Within DFT (r2SCAN), CaLaMg<sub>2</sub>Ni in P4/mmm is found to have a shortest La–Ni distance of 2.52 Å, a shortest Mg–Ni distance of 2.61 Å and a shortest Ca–Mg distance of 3.63 Å. Within r2SCAN+rVV10 shifted to the HSE06 gap, RbAcS<sub>2</sub> in R-3m is found to have a direct absorption onset at α = 1 μm⁻¹ of 3.87 eV, a computed excess of the optical onset over the energy gap of 0.12 eV, a direct absorption onset at α = 10 μm⁻¹ of 4.03 eV, a direct absorption coefficient at 589 nm of 0.00 per μm and an ideal solar cell efficiency η (thickness L = 0.5 μm, direct absorption) of 0.1 %.